Simulation summary

## monoclinic Ti9Zn2CdHgN8 (P2/m)
r2SCAN results
conventional cell volume: 481.3 Å³
number of formula units Z: 2
volume per atom: 11.46 Å³